HSE06 gives electrons in the conduction band of SmH3 (space group P-3c1, #165) a thermopower S with 1e+18 carriers/cm³ at 300 K of -385 μV K⁻¹, a thermopower S with 1e+19 carriers/cm³ at 300 K of -196 μV K⁻¹ and a thermopower S with 1e+20 carriers/cm³ at 300 K of -59 μV K⁻¹.